DFT results

## In2PAs (P-4m2)
PBEsol results
unit cell volume: 107.1 Å³
number of formula units Z: 1

## NiTaSi2 (I4/mmm)
PET-OMat-S (machine-learned potential) results
cell volume V (8 atoms): 109.1 Å³

## NbPt7 (Fm-3m)
TM results
unit cell volume (32 atoms): 488.8 Å³
volume per atom: 15.28 Å³

## K2MnTiCl6 (Pmc21)
r2SCAN+U results
unit cell volume: 527.8 Å³
number of formula units Z: 2